{"formula": "Ir", "experiment": "longitudinal speed of sound = 5.38 km/s (298 K), transverse speed of sound = 3050 m/s (fcc), Debye temperature = 430 K (fcc)", "xc": "MACE-MPA-0 (machine-learned potential)", "longitudinal speed of sound in a polycrystal [km/s]": 5.808, "transverse speed of sound in a polycrystal [km/s]": 3.199, "elastic Debye temperature [K]": 436.9}
{"formula": "GaTi2SiN5", "sg": "P2/c", "xc": "DFT-r2SCAN", "formation energy [eV/atom]": -1.3}
{"formula": "triclinic C10H12N2O8S2", "sg": "P-1", "case": "at 1 GPa", "xc": "r²SCAN+D3(BJ)", "lattice constant a [Å]": 6.693, "lattice constant b [Å]": 6.743, "lattice constant c [Å]": 7.784, "density [g/cm³]": 1.789, "mean distance to the nearest neighbour [Å]": 1.184, "shortest distance from H to its first shell of neighbours [Å]": 1.037}
{"formula": "orthorhombic Y-Zr compound YZr2", "sg": "Cmcm", "xc": "DFT-r2SCAN", "width of hyperbolic range [eV]": 0.00, "mean interband ε2 from 800 to 2500 nm": 44}
{"formula": "orthorhombic Ir2In2B (iridium indium boride)", "sg": "Immm", "xc": "DFT-r2SCAN", "states at the Fermi level [per eV per atom]": 0.29}
{"formula": "Ga7P3Bi2Sb2", "sg": "R3m", "xc": "DFT-PBEsol", "lowest optical phonon at the zone centre (negative if imaginary) [cm⁻¹]": 22.88}
{"formula": "tetragonal SrCo2P2N", "sg": "I4/mmm", "xc": "DFT-r2SCAN", "states at the Fermi level per eV per atom of its element (Sr 4d)": 0.15, "states at the Fermi level per eV per atom of its element (Co 3d)": 0.59, "states at the Fermi level per eV per atom of its element (P 3p)": 0.18, "states at the Fermi level per eV per atom of its element (N 2p)": 0.12}
{"formula": "hexagonal Sr3N (strontium nitride)", "sg": "P6_3/mcm", "xc": "r²SCAN+rVV10", "field gradient Vzz (Sr) [×10²¹ V/m²]": 10.9, "field gradient's asymmetry (Sr)": 0.45, "quadrupole coupling size (Sr) [MHz]": 80.1, "highest NQR line (Sr) [MHz]": 13.1, "field gradient Vzz (N) [×10²¹ V/m²]": -2.43, "field gradient's asymmetry (N)": 0.00}
{"formula": "orthorhombic Sr5In2As6 (strontium indium arsenide)", "sg": "Pbam", "xc": "r²SCAN+rVV10", "electrons per atom (filled shells, In 5s)": 1.1, "band centre from the valence band top (filled shells, In 5s) [eV]": -6.27, "electrons per atom (filled shells, In 5p)": 1.9, "electrons per atom (filled shells, As 4s)": 1.7, "band centre from the valence band top (filled shells, As 4s) [eV]": -10.23, "electrons per atom (filled shells, As 4p)": 4.3}
{"formula": "orthorhombic ThAl4Si2 (thorium aluminum silicide)", "sg": "Cmmm", "xc": "r²SCAN, for the best-conducting or the mean polarisation", "energy of the lowest plasmon for the best-conducting or the mean polarisation [eV]": 15.65}
{"formula": "cubic Sc-Fe compound ScFe2", "sg": "Fd-3m", "case": "(110) surface, terminated by half a plane of Fe over ScFe", "xc": "DFT-r2SCAN", "work function [eV]": 3.7}
{"formula": "monoclinic Ag2Cr2SbS6", "sg": "C2/m", "xc": "DFT-r2SCAN", "isochoric specific heat at 298 K [J/(g K)]": 0.390}